Simulation summary

Task: estimate the r²SCAN+U and HSE06 result for BaFe₃P₃O₁₂ (space group #74).
Answer: highest polar longitudinal frequency 1172 cm-1

Task: estimate the r²SCAN+rVV10 result for Ac3AsS5Cl2 (space group Cc).
Answer: electrons per atom (filled shells, S 3p) 4.6, band centre from the valence band top (filled shells, S 3p) -1.64 eV, electrons per atom (filled shells, Cl 3p) 5.4 and band centre from the valence band top (filled shells, Cl 3p) -2.72 eV

Task: estimate the r²SCAN result for SrGe₄O₉ (space group #150).
Answer: electrons per atom (filled shells, Ge 4s) 0.6, band centre from the valence band top (filled shells, Ge 4s) -7.11 eV, electrons per atom (filled shells, Ge 4p) 1.0, band centre from the valence band top (filled shells, Ge 4p) -3.95 eV, electrons per atom (filled shells, O 2p) 5.0 and band centre from the valence band top (filled shells, O 2p) -2.15 eV

Task: estimate the r²SCAN result for Ta₂ZrB₆ (space group #191).
Answer: field gradient Vzz (Zr) 3.14 ×10²¹ V/m², field gradient's asymmetry (Zr) 0.00, quadrupole coupling size (Zr) 13.4 MHz, highest NQR line (Zr) 4.01 MHz, field gradient Vzz (Ta) 11.7 ×10²¹ V/m² and field gradient's asymmetry (Ta) 0.00

Task: estimate the r²SCAN+rVV10 result for ZrBr (space group #166).
Answer: calculated band gap 0.00 eV

Q: What does r²SCAN give for amorphous Ge14Se65S21 (remark: a learned potential made the glass)?
A: The static dielectric constant is 6.749.

Q: What does r²SCAN give for Ga₉Rh₂La₃ (space group #71)?
A: The field gradient Vzz (Rh) is -1.19 ×10²¹ V/m² and the field gradient's asymmetry (Rh) is 0.77.

Task: estimate the r²SCAN result for Ga₉Fe₂ (space group #14).
Answer: mean Bader basin volume (Fe) 13.1 Å³ and mean Bader basin volume (Ga) 16.3 Å³

Task: estimate the r²SCAN+rVV10 result for C10H22Cl6Ga2Se2 (space group P-1).
Answer: field gradient Vzz (Ga) 3.14 ×10²¹ V/m², field gradient's asymmetry (Ga) 0.65, quadrupole coupling size (Ga) 13.0 MHz, highest NQR line (Ga) 6.92 MHz, field gradient Vzz (Se) -31.0 ×10²¹ V/m² and field gradient's asymmetry (Se) 0.71

Task: estimate the r²SCAN+rVV10 shifted to the HSE06 gap result for Rb3PaTe4 (space group Cmmm).
Answer: calculated onset above band gap 0.40 eV, onset of direct absorption at 10 per μm 2.48 eV, direct absorption at 589 nm 4.7 per μm and efficiency of an ideal solar cell 0.5 μm thick by direct absorption 18.2 %

Q: What does r²SCAN give for SnIrNb (space group #216)?
A: The magnetic moment is 0.00 μB per atom.

Task: estimate the r²SCAN result for Ga₂Ru₄MnCr (space group #123).
Answer: nearest neighbours (Mn–Ru) 2.58 Å, nearest neighbours (Ru–Ga) 2.58 Å and nearest neighbours (Cr–Ru) 2.59 Å

Q: What does r²SCAN give for Ga₅ScLa₄ (space group #123)?
A: The permittivity at 633 nm (ε1) is -3.4 and the permittivity at 633 nm (ε2) is 26.

Task: estimate the r²SCAN+U result for UP₂O₇ (space group #1).
Answer: mean Bader basin volume (U) 17.9 Å³, mean Bader basin volume (P) 2.8 Å³ and mean Bader basin volume (O) 18.4 Å³

Q: What does r²SCAN+rVV10 give for ordered Hg₀.₅Zn₀.₅Se (space group #115)?
A: The energy above hull is 27 meV/atom, the cohesive energy is 2.47 eV/atom, the density is 6.90 g/cm³ and the formation energy with spin-orbit coupling is -0.520 eV/atom.

Q: What does HSE06 give for a substitutional O impurity at the P site (O_P) in Be₂GeSiP₄ (space group #82)?
A: The transition level above valence band (+1/0) is 0.62 eV, the transition level below conduction band (+1/0) is 0.96 eV, the transition level above valence band (0/-1) is 1.16 eV and the transition level below conduction band (0/-1) is 0.42 eV.